DFT results

Within r2SCAN+D3(BJ), InYGe₂O₇ (space group C2) is found to have a volume of the conventional unit cell (Z = 2) of 292.7 Å³.
SnPb₃S₄ (space group R3̄m) was studied in HISS, where its volume of the conventional unit cell (hexagonal axes) equals 620.7 Å³, its number of formula units Z equals 3 and its volume per atom equals 25.86 Å³.
Within r2SCAN+rVV10, BiSbCl (space group C2/m) is found to have a volume of the conventional unit cell (Z = 4) of 358.8 Å³ and a volume per atom of 29.90 Å³.
PdSeO₃ (space group P2₁/m) was studied in LDA, where its volume of the conventional unit cell equals 135.3 Å³, its number of formula units Z equals 2 and its volume per atom equals 13.53 Å³.